DFT results

compound, symmetry, case, method, isochoric heat capacity [MJ/(m³ K)]
CsK2Sc(PO4)2, "P-3m1, no. 164", temperature: 300 K, r²SCAN, 2.03
distrontium divanadate (Sr2V2O7), "C2/m, no. 12", temperature: 300 K, r²SCAN, 1.91